r²SCAN run on La₆PdRh₄ (I4̄2m) finished: L* value = 78, color coordinate a* = 0.00, CIELAB yellow-blue coordinate b* = 1, CIE 1976 a,b chroma = 1
r²SCAN run on NiPt2 (Cmcm) finished: L* value = 88, color coordinate a* = 0.00, CIELAB yellow-blue coordinate b* = 4, CIE 1976 a,b chroma = 4